PBEsol run on Be5Se2Te3 (I-4m2) finished: unit cell volume (20 atoms) = 399.2 Å³
B3LYP run on orthorhombic aluminium tungstate finished: unit cell volume (Z = 4) = 1083 Å³